{"formula": "Na2ThBr3Cl3", "sg": "P31m", "xc": "r2SCAN+D3(BJ)", "unit cell volume [Å³]": 275.5, "number of formula units Z": 1}
{"formula": "NbS2H", "sg": "R3m", "xc": "SCAN+rVV10", "unit cell volume (hexagonal axes, 12 atoms) [Å³]": 182.1, "volume per atom [Å³]": 15.18}